## C4H10NO5P in P-1
r2SCAN+rVV10 results
zz component of the P electric-field-gradient tensor in its principal axis system: -4.68 ×10²¹ V/m²
EFG asymmetry (P): 0.09
zz component of the N electric-field-gradient tensor in its principal axis system: -7.42 ×10²¹ V/m²
EFG asymmetry (N): 0.44
magnitude of e²qQ/h at the N site: 3.67 MHz
N NQR frequency ν_NQR (highest line): 3.16 MHz

## Ba2RhZrO6 in Fm-3m
DFT-r2SCAN results
lightness (L*): 47
a*: 5
b*: -1
CIE 1976 a,b chroma: 5

## Sc2InS4 in C2/m, (20-1) surface
DFT-r2SCAN results
surface energy per unit area: 0.31 J/m2

## Ba4AgN in P21/c
DFT-r2SCAN results
plasma energy: 0.97 eV
rms Fermi velocity ⟨v_F²⟩^(1/2): 1.77 ×10⁵ m/s
ρ_0 × λ: 98.7 ×10⁻¹⁶ Ω m²
minimum plasma frequency: 0.84 eV
ħω_p (max): 1.04 eV
ρλ product along the best axis: 86.0 ×10⁻¹⁶ Ω m²

## TiTa4Mo in C2/m
DFT-r2SCAN results
partial DOS of Ti 3d states at E_F per eV and Ti atom: 1.64
partial DOS of Ta 5d states at E_F per eV and Ta atom: 0.97
partial DOS of Mo 4d states at E_F per eV and Mo atom: 0.51

## C10H22Br2N4O2 in P-1
r2SCAN+rVV10 shifted to the HSE06 gap results
real part of the refractive index at 589 nm with the electric field 28° off the b axis: 1.65
principal index of refraction at λ = 589 nm with vibration direction 36° from c: 1.70
refractive index for 589 nm light polarised at an angle of 30° to the a-axis: 1.74

## tetragonal TaMoN(001) on a cubic LaS(100) substrate
r2SCAN+rVV10 results
work of interfacial separation: 1.09 J/m2
shortest interatomic distance across the interface: 2.59 Å
contact potential across the interface: 0.768 eV

## K2NiF4-type Ba2RuO4
DFT-r2SCAN results
ΔE_f: -2.30 eV atom⁻¹